## PtFe2Mn (R-3m)
r2SCAN results
remark: not the ground state
volume of the unit cell (hexagonal axes): 164.0 Å³
number of atoms in the cell: 12

## CdSiO3 (C2/c)
r2SCAN results
volume of the unit cell (Z = 8): 488.0 Å³